r2SCAN+rVV10 predicts that YLa4Se5 (I4/m) has a density of electronic states at εF of 0.59 per eV per atom.

r2SCAN meta-GGA gives a random substitutional alloy of MnxCo1−xB (x = 0.75) (Pnma) a cell volume per atom of 8.2 Å^3/atom.

HSE06 with spin–orbit coupling gives n-type carriers in AgNa2As (Cmcm) a maximum power factor divided by relaxation time at 300 K of 7.7 ×10¹⁰ W/(m K² s), a maximum power factor divided by relaxation time at 600 K of 26 ×10¹⁰ W/(m K² s) and a maximum power factor divided by relaxation time at 900 K of 51 ×10¹⁰ W/(m K² s).

r2SCAN meta-GGA predicts that Sn4Zn3ScSr2 (P-4m2) has a bulk elastic modulus of 52 GPa.

vdW-DF-C09 predicts that MgCdInBi (Pmmm) has a density of states N(E) averaged over approximately EF ± 0.2 eV of 0.410 states/eV per atom and a ⟨vF⟩ of 9.418 10⁵ m/s.

r2SCAN meta-GGA predicts that Ni12Sr2P7 (P-6) has a hyperbolic bandwidth of 0.00 eV and an average imaginary part of the interband relative permittivity (800–2500 nm) of 39.

HSE06 hybrid DFT predicts that In2Ga2AsP3 (R3m) (at 0.5 GPa) has a cell volume per atom of 23.7 Å^3/atom.

DFT (PBEsol) gives ZnMg2O3 (P3m1) (under an applied pressure of 3 GPa) a lowest q = 0 optical phonon frequency ν_opt (minus sign if imaginary) of 70.38 cm⁻¹, an average lattice thermal conductivity at 300 K of 31.90 W/mK, a κL perpendicular to c at 300 K of 39.80 W/mK, a c-axis phonon thermal conductivity κph at T = 300 K of 16.09 W/mK and a directionally averaged lattice thermal conductivity at 300 K without isotope scattering of 34.40 W/mK.

r2SCAN+rVV10 gives the B2 HoMg(111)/trigonal HfS2(0001) interface a shortest interatomic distance across the interface of 2.62 Å and an interface dipole Δ of -2.38 eV.

r2SCAN meta-GGA gives 1T-titanium(IV) telluride (P-3m1) a plasma frequency ωp of 2.4 eV, an RMS Fermi speed of 0.40 ×10⁶ m/s, a logarithmic average phonon frequency ω_log of 14 meV, an α²F(ω)/ω-weighted RMS phonon energy of 16 meV, an electron-phonon coupling constant λ times mean square phonon energy of 76 meV² and a λ-weighted median phonon energy of 15 meV.

r2SCAN meta-GGA predicts that an InNi5P(100) slab (P4/mmm) (outermost layer Ni2In, subsurface Ni3P and, on the other side, outermost layer Ni3P, subsurface Ni2In) has an avg. surface energy γs of 1.98 J/m^2 and a mean tensile surface stress averaged over in-plane directions of 1.9 N/m.

SevenNet-l3i5 (machine-learned potential) gives NbTaSnO6 (Cm) (-0.5% equibiaxial strain in (001)) a lowest q = 0 optical phonon frequency ν_opt (minus sign if imaginary) of -68.70 cm⁻¹.

r2SCAN meta-GGA gives C16 Zr2Ni (I4/mcm) a magnetic moment of 0.00 μ_B/atom.

r2SCAN+U predicts that Sr3Cr2O8 (C2) has an electric field gradient Vzz at Cr of 7.95 ×10²¹ V/m², a quadrupole asymmetry parameter for chromium of 0.61, an abs(CQ) for Cr of 28.8 MHz and a highest nuclear quadrupole resonance frequency of chromium of 15.3 MHz.

r2SCAN shifted to the HSE06 gap with spin–orbit coupling predicts that TlK2CsI4 (P2/m) has a refractive index at 589 nm for light polarized almost perpendicular to the bc plane of 1.94, an index of refraction for b-polarized light (589 nm) of 1.95 and a principal refractive index at 589 nm (axis inclined 8° to c) of 1.96.

DFT (PBEsol) gives Sb-site Nb (6-fold site) in YSb4Te7 (P-3m1) (substituted fraction x = 1/12) a density of states N(E) averaged over approximately EF ± 0.4 eV of 0.562 states/eV per atom.

r2SCAN shifted to the HSE06 gap with spin–orbit coupling predicts that CdLiFrTe2 (I-4m2) has a long-wavelength refractive index of 2.40, a high-frequency dielectric constant ε∞ of 5.74, a real part of the complex refractive index at 589 nm of 2.67, a long-wavelength birefringence of 0.032, an optical birefringence at 589 nm of 0.046 and a photon energy hν at the 1 per micron onset of direct absorption of 2.05 eV.

HSE06 hybrid DFT predicts that S-site As (next to 1 Mg and 3 Y) in CrY3Mg2S8 (R-3m) (substituted fraction x = 1/16) (remark: doubtful: the moment doesn't fit the electron count, so bands are partly filled on this k-mesh) has a theoretical largest spacing between adjacent energy levels near the Fermi level of 0.903 eV, a theoretical energy separation between the highest filled and lowest empty states of 0.000 eV, a net spin magnetic moment per cell of 6 μB and a maximum local spin moment of 3.072 μB.

DFT (PBEsol) gives Fe2NbLiP2 (Pmma) an elastic shear modulus of 92 GPa and a Young modulus of 234 GPa.

r2SCAN+rVV10 predicts that Cs4FeSe4 (P42/nmc) has an electron DOS effective mass of 2.3 m_e, an effective density of states for electrons at T = 300 K of 8.5e+19 per cm³, an energy distance to the next-lowest conduction band with the same spin orientation of 0.00 eV, a separation between the spin-up and spin-down conduction band minima of 1.20 eV, a mh of 2.3 m_e and a valence-band density-of-states effective mass of 4.2 m_e.

r2SCAN+rVV10 predicts that KH2AsO4 (Fdd2) has a cell volume per atom of 12.7 Å^3/atom.

HSE06 hybrid DFT predicts that FrH2 (C2/m) has a theoretical direct gap Eg^dir of 3.29 eV, a theoretical band gap with SOC of 3.09 eV and a theoretical spin-orbit-corrected direct band-gap energy of 3.26 eV.

r2SCAN+rVV10 gives CrCuRb2S4 (Fddd) a ⟨V_Bader⟩(Rb) of 27.3 Å3, a ⟨V_Bader⟩(Cu) of 13.2 Å3, a ⟨V_Bader⟩(Cr) of 9.9 Å3 and a ⟨V_Bader⟩(S) of 31.7 Å3.

r2SCAN+rVV10 gives BaBr4 (P-1) a ΔE(VB1–VB2) of 0.20 eV.

r2SCAN meta-GGA predicts that W2Y5C7 (Cmmm) (remark: metallic, and in good metals electrons carry most of the heat) has a B/G ratio of 1.71, a vl of 6.19 km/s, a transverse acoustic velocity of 3.54 km/s, a mean sound velocity vm of 3.94 km/s, a characteristic Debye temperature Θ of 480 K and a glass limit of κ_lat of 1.2 W/mK.

r2SCAN meta-GGA gives In2Ba3O6 (I4/mmm) a mass-specific isochoric heat capacity at 298 K of 0.325 kJ/(kg K).

r2SCAN meta-GGA gives recoil-free γ-ray resonance absorption by antimony-121 in VNb2Sb (P4_2/mmc) a Sb Mössbauer shift δ (w.r.t. InSb) of 3.31 mm/s, a signed quadrupole coupling constant (QCC) of Sb of -2.67 mm/s, an electric field gradient Vzz at Sb of 6.08 ×10²¹ V/m² and a quadrupole asymmetry parameter for antimony of 0.15.

r2SCAN meta-GGA gives AlCuLu (P-62m) a ħω_p of 4.40 eV, a r.m.s. Fermi speed of 4.93 ×10⁵ m/s, a figure of merit ρ0λ of 13.2 ×10⁻¹⁶ Ω m², a min. plasma freq. of 4.05 eV, a plasma frequency along the direction where it is highest of 5.03 eV and a resistivity × MFP along the best axis of 10.3 ×10⁻¹⁶ Ω m².

r2SCAN+U gives ilmenite-type MnCoO3 (at 600 kelvin) a lattice contribution to the thermal conductivity parallel to a of 8.8 W/mK, a LTC along the b-axis of 8.8 W/mK and a κL along c of 6.6 W/mK.

r2SCAN meta-GGA predicts that scheelite-type barium tungsten oxide (I4_1/a) has a hole Fröhlich polaron binding energy of 304 meV and an electron Fröhlich polaron binding energy of 215 meV.

r2SCAN meta-GGA gives Al3RhSc2 (R-3m) a ratio of absorption cross-section to particle volume for a small sphere suspended in water at wavelengths of 400 to 700 nm of 22 μm²/μm³ and a ratio of absorption cross-section to particle volume for a small sphere suspended in water at wavelengths of 700 to 1350 nm of 5.2 μm²/μm³.

r2SCAN meta-GGA predicts that ilmenite-type ZnGeO3 (R-3) has a Zn-projected mean phonon frequency of 175 cm⁻¹, a Ge-projected mean phonon frequency of 285 cm⁻¹ and an O-projected mean phonon frequency of 494 cm⁻¹.